{"formula": "C12H12Cl4CuN2", "sg": "P-1, #2", "xc": "r²SCAN+rVV10", "ΔE_f [eV/atom]": -0.21}
{"formula": "RhCuAl2", "sg": "P6_3mc, #186", "xc": "DFT-r2SCAN", "ΔE_f [eV/atom]": -0.59}
{"formula": "FeSeBr7", "sg": "Pc, #7", "xc": "r²SCAN+U+rVV10", "ΔE_f [eV/atom]": -0.36}
{"formula": "HfTi2Li3", "sg": "P4/mmm, #123", "xc": "DFT-r2SCAN", "ΔE_f [eV/atom]": 0.49}
{"formula": "Rb3CuO2", "sg": "P2_1/c, #14", "xc": "DFT-r2SCAN", "ΔE_f [eV/atom]": -1.14}
{"formula": "Zr5Al", "sg": "Cmmm, #65", "xc": "DFT-r2SCAN", "ΔE_f [eV/atom]": -0.17}
{"formula": "calcium zirconate", "sg": "P4mm, #99", "expt.": "CaZrO3 (Pnma): formation enthalpy = -1765.2 kJ/mol (298 K)", "xc": "DFT-r2SCAN", "ΔE_f [eV/atom]": -3.46}
{"formula": "CoHf2O5", "sg": "Cmcm, #63", "xc": "r²SCAN+U", "ΔE_f [eV/atom]": -3.18}